Simulation summary

| compound | space group | case | method | remark | result |
|---|---|---|---|---|---|
| PdGe | P6_3/mmc | - | AM05 | doubtful: it includes the strain energy of another functional's geometry | formation energy -0.4 eV per atom |
| LaAgZnAl2 | I-4m2 | - | r²SCAN | - | elastic constant (C11) 140 GPa; elastic constant (C12) 33.9 GPa; elastic constant (C13) 59.7 GPa; elastic constant (C33) 121 GPa; elastic constant (C44) 45.8 GPa; elastic constant (C66) 38.5 GPa |
| CrPb2KBr8 | P2/m | - | r2SCAN+U+rVV10 shifted to the HSE06 gap | - | calculated onset above band gap 0.16 eV; onset of direct absorption at 10 per μm 2.97 eV; direct absorption at 589 nm 0.00 per μm; efficiency of an ideal solar cell 0.5 μm thick by direct absorption 12.7 % |
| Nb2SrO6 | P-31m | - | r²SCAN | - | bulk modulus 87 GPa |
| Cr5AlSe8 | F-43m | temp. 300 K | r²SCAN | - | frequency below which heat is carried in 100 nm grains (50%) 59 cm-1; frequency below which heat is carried in 100 nm grains (90%) 127 cm-1 |
| Y3PtAg2In3 | P-62m | - | r²SCAN | - | elastic constant (C11) 141 GPa; elastic constant (C12) 55.5 GPa; elastic constant (C13) 73.5 GPa; elastic constant (C33) 99.6 GPa; elastic constant (C44) 55.3 GPa |
| (0 1 0)-oriented BiGaSr surface | Pnma | film thickness 9.7 Å | r²SCAN | - | surface electron affinity 3.6 eV |
| NbF4 | I4/mmm | - | r2SCAN+rVV10 | - | hole mass (in the ab plane) 3.7 m_e |
| Al2InSb3 | Cc | small hole polaron | r2SCAN+rVV10 | no self-trapped carrier was found | trapping energy 0.00 eV |
| Y2CoS2O14Te2 | P-1 | - | r2SCAN+U and HSE06 | - | static dielectric constant 9 |
| amorphous Zn55Sn21Ga13Al11 oxide | - | - | r2SCAN+rVV10 | a learned potential made the glass | electronic dielectric constant 3.95; static dielectric constant 13.5 |
| (0 0 1)-oriented Zn5TeSe4 surface | I-4m2 | terminated by half a plane of Zn over Se, Zn, Se, Zn, Se, Zn and Te, from the bulk band edges | r²SCAN | - | surface ionization energy 5.4 eV |
| K2PuCl6 | P-1 | - | r2SCAN+rVV10 | without LO-TO splitting | highest zone-center phonon frequency 303 cm⁻¹ |
| AlTi3C2 | P6_3/mmc | - | r²SCAN | - | volume 13 Å³ per atom |
| monoclinic Pt5Se4(001) deposited on cubic BP(110) | - | - | r2SCAN+rVV10 | - | shortest distance across 2.08 Å; interface dipole -0.09 eV |
| C10H14 | P2_1/c | - | r2SCAN+rVV10 | - | electron density of states mass 2.5 m_e; effective density of conduction states at 300 K 1e+20 per cm³; distance to the next conduction band 0.36 eV; hole mass 2.7 m_e; hole density of states mass 2.8 m_e; effective density of valence states at 300 K 1.2e+20 per cm³ |